Computed values

Compound, Space group, Case, Functional, Remark, Result, lab value
Zr3TiC2Ga2, P3m1, -, PBEsol+DMFT, -, electronic heat capacity coefficient γ 6.768 mJ/(mol K²), -
TiAuGa, F-43m, -, r2SCAN, -, lowest optical phonon at the zone centre (negative if imaginary) 179.2 cm⁻¹; mean linear thermal expansion coefficient at 300 K 8.458 10⁻⁶/K; mean Grüneisen parameter at 300 K 1.598; heat capacity at constant pressure at 300 K 71.01 J/(mol K); entropy at 298.15 K 98.46 J/(mol K), -
LaCo2Zn, R-3m, -, r2SCAN, -, energy above hull 95 meV/atom; cohesive energy 3.80 eV/atom; states at Fermi level 0.58 per eV per atom; unenhanced Sommerfeld coefficient 5.48 mJ/(mol K²); density 6.97 g/cm³, -
dirubidium rhodizonate (RbC3O3), C2/m, -, r2SCAN, -, vibrational entropy (50 K) 0.45 k_B per atom; vibrational entropy (100 K) 1.03 k_B per atom; vibrational entropy (200 K) 1.90 k_B per atom; vibrational entropy (298 K) 2.55 k_B per atom; vibrational entropy (600 K) 4.02 k_B per atom; vibrational entropy (1000 K) 5.34 k_B per atom, -
Hf2CoSb, P21/m, -, PBEsol+DMFT, -, electronic heat capacity coefficient γ 6.672 mJ/(mol K²), -
Lu15Co16Ni17, F-43m, -, "r²SCAN, harmonic, at constant volume", -, harmonic heat capacity at 298 K by r2SCAN 1138 J/(mol K), -
Ca5MnO6, C2/m, -, r²SCAN+U, -, vibrational entropy (50 K) 7 J/(mol K); vibrational entropy (100 K) 47 J/(mol K); vibrational entropy (200 K) 155 J/(mol K); vibrational entropy (298 K) 248 J/(mol K); vibrational entropy (600 K) 438 J/(mol K); vibrational entropy (1000 K) 587 J/(mol K), -
TiVO3, R-3, -, "harmonic phonons (r²SCAN+U, with PBEsol+U's Born charges)", -, ratio of the lowest phonon gap's upper edge to its lower (1 if there is no gap) by r2SCAN+U 1.05; zero-point energy by r2SCAN+U 70.2 meV per atom; vibrational entropy at 298 K by r2SCAN+U 80.0 J/(mol K); harmonic heat capacity at 298 K by r2SCAN+U 94.0 J/(mol K), -
AgPtAuO4, Imma, -, r2SCAN, -, energy above hull 97 meV/atom; cohesive energy 3.63 eV/atom; states at Fermi level 0.29 per eV per atom; unenhanced Sommerfeld coefficient 4.69 mJ/(mol K²); density 9.82 g/cm³; formation energy with spin-orbit coupling -0.320 eV/atom, -
Nb2CoIrNi8, P-4m2, "SL with (m, n) = (1, 1)", PBEsol+DMFT, -, electronic heat capacity coefficient γ 131.3 mJ/(mol K²), -
ZrHf4Co, P4/mmm, [001] axis strained uniaxially by +2.4%, PBEsol+DMFT, -, electronic heat capacity coefficient γ 19.158 mJ/(mol K²), -
"co-substituted PdSn4 (Au on 1/4 Pd sites, Pb on 2/16 Sn sites)", -, -, r2SCAN, -, volume change on forming from the elements -2.27 %; heat of formation -0.197 eV/atom; energy above competing phases 0.018 eV/atom, -
TiPt2Au, P4/mmm, -, r2SCAN, -, energy above hull 65 meV/atom; cohesive energy 5.56 eV/atom; states at Fermi level 0.39 per eV per atom; unenhanced Sommerfeld coefficient 3.64 mJ/(mol K²); density 16.53 g/cm³; formation energy with spin-orbit coupling -0.672 eV/atom, -
C3A (Ca3Al2O6), I4/mmm, -, r2SCAN, -, vibrational entropy (50 K) 6 J/(mol K); vibrational entropy (100 K) 36 J/(mol K); vibrational entropy (200 K) 118 J/(mol K); vibrational entropy (298 K) 191 J/(mol K); vibrational entropy (600 K) 354 J/(mol K); vibrational entropy (1000 K) 487 J/(mol K), Ca3Al2O6 (Pa-3): standard entropy = 205 J/(mol K) (298 K)
La4YMg3, P4/mmm, -, r2SCAN, -, energy above hull 22 meV/atom; cohesive energy 3.20 eV/atom; states at Fermi level 0.80 per eV per atom; unenhanced Sommerfeld coefficient 15.12 mJ/(mol K²); density 4.54 g/cm³, -
Sr2IrAuIn4, Amm2, -, r2SCAN, -, energy above hull 6 meV/atom; cohesive energy 3.55 eV/atom; states at Fermi level 0.45 per eV per atom; unenhanced Sommerfeld coefficient 8.48 mJ/(mol K²); density 8.49 g/cm³; formation energy with spin-orbit coupling -0.589 eV/atom, -
SrRhSn, P4/nmm, [110] axis strained uniaxially by +1%, PBEsol+DMFT, -, electronic heat capacity coefficient γ 7.797 mJ/(mol K²), -
Zr4NiCo, I422, -, PBEsol+DMFT, -, electronic heat capacity coefficient γ 18.138 mJ/(mol K²), -
SrIrAl5, P4/mmm, -, r2SCAN, -, energy above hull 141 meV/atom; cohesive energy 4.27 eV/atom; states at Fermi level 0.28 per eV per atom; unenhanced Sommerfeld coefficient 4.55 mJ/(mol K²); density 5.09 g/cm³; formation energy with spin-orbit coupling -0.424 eV/atom, -
TiTa7, P4/mmm, on the lattice of TiW7, PBEsol+DMFT, -, electronic heat capacity coefficient γ 27.792 mJ/(mol K²), -
"a-C-H (46 at.% H, balance C, 1.783 g/cc)", -, -, r²SCAN+rVV10, a learned potential made the glass, vibrational entropy at 300 K 0.640 k_B per atom; zero-point energy 235 meV/atom, -
Cr2FeIr, Immm, -, r2SCAN, -, energy above hull 101 meV/atom; cohesive energy 4.73 eV/atom; states at Fermi level 0.74 per eV per atom; unenhanced Sommerfeld coefficient 7.00 mJ/(mol K²); density 10.99 g/cm³; formation energy with spin-orbit coupling -0.036 eV/atom, -
Fe6Al2B, Fm-3m, -, r2SCAN, -, energy above hull 151 meV/atom; cohesive energy 4.68 eV/atom; states at Fermi level 0.80 per eV per atom; unenhanced Sommerfeld coefficient 17.01 mJ/(mol K²); density 6.28 g/cm³, -
Ta2Co8NiGa, P3m1, -, PBEsol+DMFT, -, electronic heat capacity coefficient γ 75.47 mJ/(mol K²), -